crystal  symmetry  case  method  remark  result
tetragonal TaCo4Al5  P4/mmm  -  HISS  -  density of electronic states g(E) within roughly 0.2 eV on either side of the Fermi level 0.224 states/eV per atom; Hill shear modulus 153.2 GPa; modulus of elasticity (Hill average) 367.4 GPa; elastic modulus C11 423.4 GPa; elastic modulus C12 91.39 GPa; elastic modulus C13 113.1 GPa
orthorhombic ordered W0.5Mo0.5Pt  Pmm2  -  OFR2  -  density of electronic states g(E) within roughly 0.2 eV on either side of the Fermi level 0.685 states/eV per atom; mean carrier speed at the Fermi energy 3.816 10⁵ m/s
hexagonal ZnZr3  P63/mmc  -  r2SCAN+SOC  doubtful: the average over energy may be far from the value at the Fermi level itself, and can even change the other way  density of electronic states g(E) within roughly 0.2 eV on either side of the Fermi level 1.171 states/eV per atom
orthorhombic IrCo2NiSi4  Pmmm  -  DFT-PBEsol  -  density of electronic states g(E) within roughly 0.2 eV on either side of the Fermi level 0.518 states/eV per atom
tetragonal IrCu4Al5  P4/mmm  -  r2SCAN+rVV10  -  density of electronic states g(E) within roughly 0.2 eV on either side of the Fermi level 0.273 states/eV per atom
trigonal ordered Ti1.5Zr0.5BiP  P3m1  -  DFT-PBEsol  -  density of electronic states g(E) within roughly 0.2 eV on either side of the Fermi level 0.400 states/eV per atom; Hill shear modulus 65.56 GPa; modulus of elasticity (Hill average) 165.2 GPa; elastic modulus C11 175.7 GPa; elastic modulus C12 77.23 GPa; elastic modulus C13 87.35 GPa
AsP3  R3m  -  r2SCAN+D3(BJ)  -  density of electronic states g(E) within roughly 0.2 eV on either side of the Fermi level 0.166 states/eV per atom; mean carrier speed at the Fermi energy 6.600 10⁵ m/s
monoclinic VIr2Ni2  C2/m  -  DFT-r2SCAN  doubtful: the average over energy may be far from the value at the Fermi level itself, and can even change the other way  density of electronic states g(E) within roughly 0.2 eV on either side of the Fermi level 1.216 states/eV per atom
tetragonal ordered LaRuSn0.5Si0.5  P4mm  -  DFT-HSE06  -  density of electronic states g(E) within roughly 0.2 eV on either side of the Fermi level 0.721 states/eV per atom
Mg4In3Ge  P4/mmm  -  LDA (VWN)  doubtful  density of electronic states g(E) within roughly 0.2 eV on either side of the Fermi level 0.400 states/eV per atom
Rh8AgAu  P2/m  -  HSE03  -  density of electronic states g(E) within roughly 0.2 eV on either side of the Fermi level 0.915 states/eV per atom
orthorhombic LaSi (lanthanum monosilicide)  Pnma  keeping the ZrSi lattice  DFT-r2SCAN  -  density of electronic states g(E) within roughly 0.2 eV on either side of the Fermi level 0.670 states/eV per atom